Ag7 As1 S6 in P2$_{1}$3
functional: OFR2
unit cell volume (Z = 4): 1127 Å³